Computed values

[GFN1-xTB (tight binding)] SnGe5C6 in Cm: unit-cell volume = 300.5 Å³, number of formula units Z = 2, volume per atom = 12.52 Å³
[DFT-r2SCAN] Co3Ir in R-3m: unit-cell volume (hexagonal axes) = 1714 Å³, number of formula units Z = 36
[DFT-r2SCAN] Pt2NiGe4 in R-3m, #166: unit-cell volume (hexagonal axes) = 348.6 Å³, number of formula units Z = 3
[MACE-MPA-0 (machine-learned potential)] Bi2Ag3PS6 in P-3m1, #164: unit-cell volume = 253.4 Å³, number of formula units Z = 1, volume per atom = 21.12 Å³
[DFT-r2SCAN] eta-AuSn4 in Ccce: unit-cell volume = 510.7 Å³, number of formula units Z = 4
[DFT-r2SCAN] WCuO4 in P21/c, #14: unit-cell volume (12 atoms) = 131.5 Å³
[MACE-MPA-0 (machine-learned potential)] Ni2Pt3Co2Pd in P4mm, #99: unit-cell volume = 107.5 Å³, number of formula units Z = 1
[DFT-r2SCAN] Nb3W2S10 in P-3m1: unit-cell volume = 297.8 Å³, number of formula units Z = 1
[DFT-r2SCAN] Y3Ca2LiS6 in C2/m, #12: unit-cell volume = 515.1 Å³, number of atoms in the cell = 24
[r²SCAN+rVV10] YCu5S4 in C2/c: unit-cell volume = 664.0 Å³, number of formula units Z = 4, volume per atom = 16.60 Å³
[SevenNet-l3i5 (machine-learned potential)] Y2FePt3Si4 in P-4m2: unit-cell volume (10 atoms) = 167.0 Å³
[DFT-PBEsol] niccolite (NiAs): unit-cell volume = 55.44 Å³, number of atoms in the cell = 4
[DFT-PBEsol] rock-salt NaF: unit-cell volume (8 atoms) = 99.12 Å³
[GFN1-xTB (tight binding)] SnSi3CGe3 in Pmm2: unit-cell volume (8 atoms) = 160.5 Å³, volume per atom = 20.06 Å³
[r²SCAN+rVV10] K2Ge2O3 in I213: unit-cell volume = 502.6 Å³, number of formula units Z = 4
[DFT-HSE06] La3ScO6 in R-3: unit-cell volume (hexagonal axes, 60 atoms) = 984.6 Å³